First-principles data

## Al8Cu4RhCo3 (Imm2)
r²SCAN results
cell volume: 396.9 Å³
number of formula units Z: 2
volume per atom: 12.40 Å³

## CuLiF2 (R-3m)
r²SCAN results
unit cell volume (hexagonal axes, Z = 3): 123.7 Å³

## VTa3C4 (Pm-3m)
SevenNet-0 (machine-learned potential) results
unit cell volume: 86.72 Å³
number of atoms in the cell: 8

## rock-salt NaF (Fm-3m)
optB88-vdW results
conventional cell volume (8 atoms): 99.69 Å³
volume per atom: 12.46 Å³

## HfMnBi2S6 (P21/c)
r2SCAN+rVV10 results
conventional cell volume: 917.6 Å³
number of formula units Z: 4

## AlRbGe (P4/nmm)
r²SCAN results
cell volume V: 165.9 Å³
number of atoms in the cell: 6
volume per atom: 27.65 Å³

## Ru3Mo2 (I4/mmm)
r²SCAN results
cell volume (10 atoms): 148.5 Å³

## ZnO (P42/mnm)
vdW-DF results
cell volume: 106.8 Å³
number of formula units Z: 4

## Sn2CuLa (Cmcm)
r²SCAN results
cell volume V: 391.4 Å³
number of formula units Z: 4
volume per atom: 24.46 Å³

## La3B2 (C2/m)
r²SCAN results
cell volume (80 atoms): 1978 Å³

## Ga2Cd2Ag2Te3Se3 (C2)
r²SCAN results
cell volume V: 696.2 Å³
number of atoms in the cell: 24

## Ti4Si3GeS4 (I-42m)
OFR2 results
unit cell volume: 356.8 Å³
number of formula units Z: 2